DFT results

CdMg2S2Se [R3m], external pressure of 4 GPa by PET-OMat-S+D3(BJ) (machine-learned potential) -> lowest optical phonon at the zone centre (negative if imaginary) 31.90 cm⁻¹
Fr2CuAgO4 [Amm2], ε_[100] = +2%, uniaxial by PBEsol -> lowest optical phonon at the zone centre (negative if imaginary) 42.01 cm⁻¹